Calculations on B$_{5}$CMg$_{3}$ [P$\bar{6}$m2, #187] with r2SCAN yield a unit cell volume (Z = 1) of 82.08 Å³.
Calculations on CSi$_{5}$ [I$\bar{4}$m2, #119] with PBEsol yield a unit cell volume of 196.3 Å³ and a number of atoms in the cell of 12.
With r2SCAN, we obtain for BGdS$_{3}$ [P$\bar{1}$, #2] a unit cell volume (Z = 4) of 424.2 Å³.
Calculations on antiperovskite Ca$_{3}$OSn [Pm$\bar{3}$m, #221] with PBEsol yield a unit cell volume (Z = 1) of 109.1 Å³.
With PBEsol, we obtain for IrMnV [P6$_{3}$/mmc, #194] a unit cell volume (Z = 2) of 74.09 Å³.
With r2SCAN, we obtain for Al$_{2}$BaSi$_{4}$ [I4/mmm, #139] a unit cell volume of 326.5 Å³, a number of atoms in the cell of 14 and a volume per atom of 23.32 Å³.
With r2SCAN, we obtain for CaCu$_{2}$S$_{2}$ [I4$_{1}$/amd, #141] a unit cell volume (20 atoms) of 394.0 Å³.
With CHGNet 0.3.0 (machine-learned potential), we obtain for HfNbO4 [I41/a] a unit cell volume of 269.0 Å³ and a number of atoms in the cell of 24.
Calculations on AuCu$_{3}$Zn [C2/c, #15] with PBEsol yield a unit cell volume (Z = 4) of 259.0 Å³.
Calculations on omega-titanium with PBEsol yield a unit cell volume of 49.42 Å³, a number of atoms in the cell of 3 and a volume per atom of 16.47 Å³.
Calculations on La12V6Sn [R-3] with r2SCAN yield a unit cell volume (hexagonal axes, 57 atoms) of 1729 Å³.
With r2SCAN, we obtain for Au$_{3}$BiMg$_{4}$ [P4/mmm, #123] a unit cell volume (8 atoms) of 158.2 Å³.
With PET-OMat-S (machine-learned potential), we obtain for LiYAuTl [F-43m] a unit cell volume (16 atoms) of 330.8 Å³ and a volume per atom of 20.67 Å³.
With EAM (force field), we obtain for Pd20Ag3Au [I4/mmm] a unit cell volume of 722.9 Å³, a number of formula units Z of 2 and a volume per atom of 15.06 Å³.
With PBEsol, we obtain for ordered Si$_{2.5}$Ge$_{0.5}$C$_{2}$ [Cm, #8] a unit cell volume of 237.5 Å³ and a number of atoms in the cell of 20.
Calculations on tantalum phosphide [P6$_{3}$mc, #186] with PBEsol yield a unit cell volume of 74.44 Å³, a number of formula units Z of 2 and a volume per atom of 18.61 Å³.
With r2SCAN, we obtain for KTl2InBr4 [P2/m] a unit cell volume of 294.5 Å³ and a number of formula units Z of 1.
Calculations on Au$_{3}$YZn$_{3}$ [R$\bar{3}$, #148] with r2SCAN yield a unit cell volume (hexagonal axes) of 777.0 Å³ and a number of atoms in the cell of 42.
Calculations on orthorhombic tridymite (silica) [C222$_{1}$, #20] with AM05 yield a unit cell volume (Z = 8) of 334.2 Å³.
Calculations on gallium(II) sulfide [C2/m, #12] with MACE-MPA-0+D3(BJ) (machine-learned potential) yield a unit cell volume of 176.5 Å³ and a number of formula units Z of 4.
Calculations on AgLuO$_{12}$Ta$_{4}$ [P$\bar{1}$, #2] with PBEsol yield a unit cell volume (Z = 1) of 241.7 Å³ and a volume per atom of 13.43 Å³.
Calculations on N$_{3}$Ta$_{2}$V [Immm, #71] with PBEsol yield a unit cell volume of 119.1 Å³ and a number of formula units Z of 2.
Calculations on Sc2Si [P63/mmc] with r2SCAN yield a unit cell volume (Z = 2) of 114.0 Å³.
With r2SCAN+rVV10, we obtain for BiLi$_{4}$O$_{12}$SbTa$_{2}$ [Pc, #7] a unit cell volume (40 atoms) of 423.6 Å³.